formula	space group	functional	result
Sc2Ni3IrSn4	P-4m2	r2SCAN	resistivity × MFP, worst axis 16.3 ×10⁻¹⁶ Ω m²; transport spin polarisation -2 %
Mg2Pd2Zn	Immm	r2SCAN	principal EFG component Vzz at the Mg site -1.34 ×10²¹ V/m²; asymmetry parameter of the electric field gradient at Mg 0.48; magnitude of the Mg quadrupole coupling constant 6.45 MHz; highest-frequency Mg NQR line 1.86 MHz; principal EFG component Vzz at the Pd site -12.7 ×10²¹ V/m²; asymmetry parameter of the electric field gradient at Pd 0.44